Computed values

The (100) surface of Pd5B2 [C2/c] was studied in r²SCAN, where its r2SCAN energy change on adsorption of H2O without dissociation equals -0.56 eV.